Simulation summary

Within Monte Carlo on r²SCAN's valleys, BeAl₂Se₄ (I4̄2m) (bands: r2scan, direction: fastest, kelvin: 300, field: 100, length: 50) is found to have an electron mobility along the field by Monte Carlo of 250 cm²/(V s).

CaAu₂O₄ (I4₁/a) was studied in ensemble Monte Carlo (on r²SCAN's valleys corrected by HSE06), where its electron mobility along the field by Monte Carlo equals 12 cm²/(V s), its mean energy of electrons at 300 kV/cm equals 0.050 eV, its mean velocity of electrons over their first 50 nm at 300 kV/cm equals 0.277 10⁷ cm/s and its drift velocity of electrons at 300 kV/cm equals 0.28 10⁷ cm/s.